## Cu₅Pd (space group No. 216)
GGA-PBE results
volume of the conventional unit cell (Z = 4): 309.8 Å³

## CdSSe₅Zn₅ (space group No. 8)
AM05 results
volume of the unit cell (24 atoms): 550.7 Å³
volume per atom: 22.94 Å³

## Hg₂I₆In₂Th (space group No. 12)
r²SCAN+rVV10 results
unit cell volume: 949.3 Å³
number of atoms in the cell: 22

## BiO₆PPb₂ (space group No. 123)
MACE-MPA-0 (machine-learned potential) results
conventional cell volume (10 atoms): 145.1 Å³

## BaC₂W (space group No. 62)
r²SCAN results
unit cell volume (Z = 4): 316.3 Å³

## EuPdZn (space group No. 62)
r²SCAN results
unit cell volume (12 atoms): 251.4 Å³
volume per atom: 20.95 Å³

## NaFeCr2O8 (space group C2/m)
GGA-PBEsol results
cell volume V: 322.4 Å³
number of atoms in the cell: 24

## AuInPd₅Sb (space group No. 38)
HSE06 results
cell volume V: 263.4 Å³
number of atoms in the cell: 16